DFT results

At the r2SCAN+D4 level, PSF3 in R3m shows a volume of the conventional unit cell (hexagonal axes) of 328.5 Å³ and a number of formula units Z of 3.